First-principles data

According to DFT (r2SCAN), TiP$_{4}$ (No. 15) has a Curie Weiss temperature of -141 K.